Computed values

According to spin-polarised G0W0@HSE06 (with r²SCAN+U's spin-orbit coupling added), ScMoO₂ (space group C2/c) has a splitting of the conduction edge between the spins by G0W0 from HSE06 with spin-orbit coupling of 0.00 eV and a margin from the conduction edge up to the lowest empty d level by G0W0 from HSE06 with spin-orbit coupling of 1.06 eV.